First-principles data

Al$_5$La$_{10}$Br$_4$ (space group I4/mcm, no. 140) | r2SCAN+rVV10 | width of the hyperbolic frequency range 0.00 eV | interband ε$_2$ averaged over 800–2500 nm 30
AgPd$_6$Nb (space group P4/mmm, no. 123) | DFT (r2SCAN) | theoretical band gap 0.0 eV